The Tl_Pb defect in Pb3Ta2Nb2O13 (Pmma, no. 51) was studied in the study of a defect (r2SCAN, against HSE06's band edges), where its E_form (mid-gap Fermi level, growth conditions favoring the defect) equals -0.03 eV and its classical capture barrier equals 0.31 eV.